When hexagonal Rh3SbSr2 in P63/mmc is calculated with r2SCAN meta-GGA, the shear modulus μ is 39.7 GPa, the E-modulus is 105 GPa, the Poisson's ratio is 0.33, the mass per unit volume is 8.20 g/cm³, the inverse volume compressibility is 103 GPa and the A^U is 0.56.
When cubic AmMnO6Sr2 in Fm-3m is calculated with r²SCAN+U shifted to the HSE06 gap, the static index of refraction (electronic only) is 2.35, the high-frequency dielectric constant is 5.51, the n at 589 nm is 2.56, the direct absorption onset at α = 1 μm⁻¹ is 2.85 eV, the calculated E_onset − E_g is 0.67 eV and the direct absorption onset at α = 10 μm⁻¹ is 2.92 eV.
When a scandium vacancy (V(Sc)) in trigonal N3Sc2Y in P-3m1 is calculated with r²SCAN with HSE06 band edges (remark: further charges may be stable), the zero-phonon transition energy for electron capture by the q = +3 defect is 0.58 eV, the relaxation energy E_rel (electron capture, initial charge +3) is 0.90 eV, the average vibrational quantum for electron capture by a centre of charge +3 is 47 meV, the HR factor S, lower limit (e⁻ capture, charge state +3) is 19.0 and the classical nonradiative multiphonon (NMP) barrier for electron capture in charge state +3 is 0.03 eV.
We ran r²SCAN+rVV10 on non-crystalline HfO2–ZrO2–BaO (46 mol% HfO2, 29 mol% ZrO2, 25 mol% BaO) (remark: a learned potential made the glass) and found that its harmonic lattice specific heat C_V at 500 K is 0.364 J/g·K and its harmonic lattice specific heat C_V at 600 K is 0.374 J/g·K.
We ran r²SCAN+rVV10 on monoclinic C7H5Cl2NS in P21/c and found that its E_hull is 305 meV atom⁻¹, its E_coh is 4.80 eV per atom and its mass per unit volume is 1.67 g/cm³.
When trigonal MnO8P2Sr in P-3 is calculated with r²SCAN+U, the mean atomic volume is 12 Å3/atom.
We ran r²SCAN+U shifted to the HSE06 gap on cubic CrO6PaRa2 in Fm-3m and found that its direct absorption onset at α = 10 μm⁻¹ is 5.52 eV, its absorption coefficient at 589 nm from direct transitions is 0.00 per μm and its ideal PCE at 0.5 μm absorber thickness (direct transitions only) is 0.0 %.
When triclinic Ca2La2MgO12Ti3 in P1 is calculated with r2SCAN meta-GGA, the d_NN(Ti–O) is 1.90 Å, the d_NN(Mg–O) is 2.03 Å, the d_NN(Ca–O) is 2.34 Å and the d_NN(La–O) is 2.37 Å.
We ran r²SCAN+rVV10 on P-62m Pd2Si(10-10) deposited on Pnma TiSi(001) and found that its work of separation per unit area is 3.52 J m-2, its shortest distance across the interface is 2.36 Å and its interfacial contact potential is 0.65 eV.
When MgZn2Al2 in I4/mmm is calculated with r2SCAN meta-GGA (remark: metallic, and in good metals electrons carry most of the heat), the electronic part of the thermal conductivity at room temperature derived from the electrical resistivity via the W–F law is 90 W/(m K), the ratio of bulk modulus to shear modulus is 2.25, the speed of sound (longitudinal) is 5.41 km s⁻¹, the S-wave velocity V_S is 2.86 km s⁻¹, the Debye velocity is 3.19 km s⁻¹, the θ_D is 366 K and the minimum lattice thermal conductivity is 0.92 W/(m K).
When monoclinic B2MnO4 in P21/c is calculated with r²SCAN+U (remark: without LO-TO splitting), the highest Γ-point phonon frequency is 1181 cm⁻¹.
When Mg5InGa4 in P4/mmm is calculated with r2SCAN meta-GGA, the ε″ (interband, 0.5 eV) is 100, the ε″ (interband, 0.75 eV) is 42, the ε″ (interband, 1 eV) is 14, the ε″ (interband, 1.25 eV) is 6.3, the ε″ (interband, 1.5 eV) is 3.8 and the ε″ (interband, 2 eV) is 2.0.
When rhombohedral In4Pt3 in R-3m is calculated with MACE-MPA-0 (machine-learned potential), the frequency of the lowest Γ-point optical mode (negative values denote imaginary frequencies) is 39.87 cm⁻¹.
We ran r²SCAN+rVV10 on C7H17EuO11 in P-1 and found that its shear modulus μ is 14.6 GPa, its E-modulus is 37.9 GPa, its Poisson's ratio is 0.30, its mass per unit volume is 2.31 g/cm³, its inverse volume compressibility is 29.1 GPa and its A^U is 1.1.
When monoclinic CdHgMgO3 in Cc is calculated with PBEsol+D3(BJ), the formation enthalpy is -1.4 eV per atom.
We ran r²SCAN+U on monoclinic MnNa2O8S2 in C2/c and found that its K_0 is 46 GPa.
When Zr3Ni6Al2 in Im-3m is calculated with r²SCAN, at 300 K with vibrations, the vibrationally corrected r²SCAN volume at room temperature is 14.32 Å3/atom.
We ran r²SCAN+rVV10 on monoclinic Cl8HgNpTl2 in P2/m and found that its E_coh is 3.25 eV per atom, its mass per unit volume is 4.86 g/cm³ and its DFT+SOC formation energy is -1.491 eV per atom.
We ran r2SCAN meta-GGA on trigonal EuO9Ra3Ta2 in P-3m1 and found that its number of 5d electrons per europium atom in filled states is 1.0, its occupied Eu 5d band centre relative to E_F is -5.87 eV, its number of 4f electrons per europium atom in filled states is 6.8, its number of 5d electrons per tantalum atom in filled states is 2.4 and its occupied Ta 5d band centre relative to E_F is -6.77 eV.
When tetragonal Cu3ZnZr8 in P4/mmm is calculated with r2SCAN meta-GGA, the ε″ (interband, 3 eV) is 13 and the ε″ (interband, 5 eV) is 9.4.
When orthorhombic FeMg14O16Sr in Pmmm is calculated with r²SCAN+U, the shear modulus μ is 113 GPa, the E-modulus is 273 GPa, the Poisson's ratio is 0.21, the mass per unit volume is 3.84 g/cm³, the inverse volume compressibility is 155 GPa and the A^U is 0.09.
We ran r²SCAN+U on triclinic CoCs2O6Re in P1 and found that its mass per unit volume is 4.69 g/cm³ and its energy above the lowest-energy combination of other phases is 107 meV atom⁻¹.
When trigonal Br6Pu2Rb in P-31m is calculated with r²SCAN+U, the Pu-projected spin moment magnitude from a calculation with spin-orbit coupling is 5.05 μ_B and the total spin magnetic moment with spin-orbit coupling is 10.72 μB per formula unit.
We ran N12 on triclinic InPS3Se in P1 and found that its mean atomic volume is 26 Å3/atom.
We ran r²SCAN + SOC on free carriers (electrons) in monoclinic BiCuO2 in C2/m (remark: The undoped crystal's own electrons and holes change the coefficient by 10 μV/K or more up to 10¹⁸ per cm³ at 900 K, and the second set's often at heavier doping and lower temperature too. Those values hang on the gap, and on giving electrons and holes the same relaxation time. r2SCAN usually makes a gap too narrow. HSE06 gives these bands a gap of 1.86 eV) and found that its maximum power factor per unit relaxation time (PF/τ) at room temperature is 2.7 ×10¹⁰ W/(m K² s), its maximum power factor per unit relaxation time (PF/τ) at 600 K is 7.3 ×10¹⁰ W/(m K² s) and its maximum power factor per unit relaxation time (PF/τ) at 900 K is 13 ×10¹⁰ W/(m K² s).
We ran r²SCAN+rVV10 on monoclinic K2MgSe6U2 in C2/m and found that its V_zz(K) is -1.51 ×10²¹ V/m², its asymmetry parameter of the electric field gradient at K is 0.06, its size of the K NMR quadrupolar coupling C_Q is 2.21 MHz, its highest ν_NQR(K) is 1.10 MHz, its V_zz(Mg) is -0.33 ×10²¹ V/m² and its asymmetry parameter of the electric field gradient at Mg is 0.22.
When 2H-MoSe2 in P63/mmc is calculated with full matrix elements in PBEsol, on HSE06's bands, the hole mobility calculated with full matrix elements is 160 cm²/Vs.
We ran r2SCAN meta-GGA on ScHfNi4Ga2 in P-6m2 (remark: metallic, and in good metals electrons carry most of the heat) and found that its ratio of bulk modulus to shear modulus is 2.42, its speed of sound (longitudinal) is 5.17 km s⁻¹, its S-wave velocity V_S is 2.67 km s⁻¹, its Debye velocity is 2.99 km s⁻¹, its θ_D is 368 K and its minimum lattice thermal conductivity is 1.0 W/(m K).
When tetragonal F4Tl2Zn in I4/mmm (-2% biaxial strain in the (001) plane) is calculated with r2SCAN meta-GGA, the optical absorption threshold at 10 per micron is 4.163 eV, the reflectance (589 nm) is 10.49 %, the n at 589 nm is 1.958, the extinction coefficient k at 589 nm is 0.000, the n at 193 nm is 1.868 and the extinction coefficient k at 193 nm is 0.804.
When trigonal FeO6PtSr in P312 is calculated with r2SCAN meta-GGA, the C11 is 215 GPa, the C12 is 115 GPa, the C13 is 69.1 GPa, the C33 is 120 GPa, the C44 is 41.8 GPa and the C15 is -17.7 GPa.
We ran r²SCAN+rVV10 on rhombohedral Au3Pt3Te8 in R-3m and found that its ρλ along the worst axis is 32.9 ×10⁻¹⁶ Ω m².
When Ba0.5Pb0.5Zr0.25Hf0.75O3/SrZrO3 (substrate: Ba0.5Pb0.5Zr0.25Hf0.75O3(001)) is calculated with a dielectric-dependent hybrid + SOC, the VBM of Ba0.5Pb0.5Zr0.25Hf0.75O3 relative to SrZrO3 is 0.737 eV, the calculated band gap of Ba0.5Pb0.5Zr0.25Hf0.75O3 is 4.45 eV and the calculated band gap of SrZrO3 is 5.90 eV.